Computed values

Compound & Space group & System & Theory & Result \\
\hline
Cs2NaScH6 & - & (110) slab, ~9 Å thick, outermost H replaced by F & HSEsol & VBM depth below vacuum 5.94 eV \\
AlPd3 & R-3m & - & rVV10 & electronic density of states near the Fermi level (within about 0.4 eV) 0.749 states/eV per atom \\